Simulation summary

SrCrF5 (space group C2/c), temperature: 300; Boltzmann equation in the hybrid HSE06; mean width of the phonons, as a share of their frequency, in HSE06 at 300 K 6.0 %; share of the lattice thermal conductivity that is tunnelling between modes at 300 K by the Boltzmann equation in HSE06 15.08 %